Calculated properties

orthorhombic Ag2CoGeSe4 (Pmn2_1, #31), uudd state; hybrid DFT (HSE06); largest on-site spin moment: 2.394 Bohr magnetons
trigonal Rb2Pu(PO4)2 (P-3, #147); DFT (r2SCAN); μ_0M_s: 0.20 T
SrHgZnF6 (P-31c); DFT (r2SCAN); volume: 15.7 Å^3/atom
diamond-cubic Ge (Fd-3m), Mo on Ge's site, in the growth that favours it most; r2SCAN with HSE06 band edges (remark: further charges may be stable); defect formation energy with E_F halfway between the VBM and CBM: 3.00 eV
CaZr0.5Rh0.5O3 (Pnma), random alloy; DFT (r2SCAN); volume: 12.1 Å^3/atom
orthorhombic K2CrOF5 (Cmcm, #63); r2SCAN+U; shear modulus of elasticity: 10.3 GPa; Young modulus: 26.8 GPa; Poisson's ratio σ: 0.31; ρ_calc: 2.97 g cm⁻³; bulk modulus: 22.7 GPa; universal elastic anisotropy (A_U): 0.23
triclinic C23H40N2O5 (P1, #1); hybrid DFT (HSE06); theoretical minimum direct band gap: 4.94 eV; theoretical band gap with SOC: 4.94 eV
La2MgAu3Ge4 (P-4m2); DFT (r2SCAN); DOS at the Fermi level: 0.37 per eV per atom